Within optB88-vdW, orthorhombic Hg2P4SiSn [Ama2] (remark: doubtful: it includes the strain energy of another functional's geometry) is found to have a formation energy per atom of -0.02 eV/atom. Within r2SCAN+rVV10, trigonal Cl6CsSbSr [P312] is found to have a formation energy per atom of -1.94 eV/atom. Ca2Rh2Hg [Immm] was studied in HSE06, where its formation energy per atom equals -0.49 eV/atom. cubic Tc2TiV [Fm-3m] was studied in r²SCAN, where its formation energy per atom equals -0.50 eV/atom. Within PBEsol, orthorhombic Al2GaInN4 [Pmm2] is found to have a formation energy per atom of -0.83 eV/atom. hexagonal BiC2SnTi4 [P-6m2] was studied in r²SCAN, where its formation energy per atom equals -0.69 eV/atom. triclinic Ag2BaSe6Te2 [P-1] was studied in r2SCAN+rVV10, where its formation energy per atom equals -0.44 eV/atom. ST12 germanium was studied in r²SCAN, where its formation energy per atom equals 0.18 eV/atom. Within r²SCAN, BaCaLaBiO6 [P42/nnm] is found to have a formation energy per atom of -2.61 eV/atom. triclinic C16H20CaO12P2 [P-1] was studied in r2SCAN+rVV10, where its formation energy per atom equals -0.81 eV/atom. monoclinic Br6In2U [P2_1/c] was studied in r2SCAN+U, where its formation energy per atom equals -1.26 eV/atom. Within RPA@r2SCAN, trigonal GeSi [P-3m1] is found to have a formation energy per atom of 0.02 eV/atom.